DFT results

LaWN3 (lanthanum tungsten nitride) (space group Pmc21) by r2SCAN shifted to the HSE06 gap -> refractive index for 589 nm light polarised parallel to the a-axis 4.06, real part of the refractive index for E ∥ b at 589 nm 3.64, index of refraction for c-polarized light (589 nm) 3.31
HgPdRh2O6 (space group Cmmm) by r²SCAN -> site-projected magnetic moment of Pd -0.04 μB, site-projected magnetic moment of Rh 0.32 μB